DFT results

Calculations on B2S2O9 in C2, #5 with r²SCAN+rVV10 yield a ferroelectric switching barrier (upper bound) of 157 meV per atom, an upper limit on the depth of the polar energy well of 59.6 meV per atom, an upper bound on the theoretical polarization switching field of 2676 MV/cm and an E_nonpolar − E_polar of 59.6 meV per atom. Calculations on MgNb4VO12 in P1, #1 with r²SCAN+U yield a ferroelectric switching barrier (upper bound) of 981 meV per atom, an upper limit on the depth of the polar energy well of 151 meV per atom, an upper bound on the theoretical polarization switching field of 546 MV/cm and an E_nonpolar − E_polar of 151 meV per atom. With r²SCAN, we obtain for EuB4O7 in Pmn21 a ferroelectric switching barrier (upper bound) of 454 meV per atom, an upper bound on the theoretical polarization switching field of 140 MV/cm and an E_nonpolar − E_polar of 454 meV per atom.